BrCr2IS2 in Pmm2, No. 25, T = 600 K
functional: r2SCAN+rVV10
intragrain lattice thermal conductivity along a for a grain size of 100 nm: 4.8 W/(m K)
single-grain lattice thermal conductivity κ_l (b axis, 100 nm grain): 3.3 W/(m K)
κ_L ∥ c (within one 100 nm grain): 0.28 W/(m K)

Al2CrGaS6 in C2/c, No. 15, T = 300 K
functional: r2SCAN
intragrain lattice thermal conductivity along a for a grain size of 100 nm: 2.2 W/(m K)
single-grain lattice thermal conductivity κ_l (b axis, 100 nm grain): 2.3 W/(m K)
κ_L ∥ c (within one 100 nm grain): 3.2 W/(m K)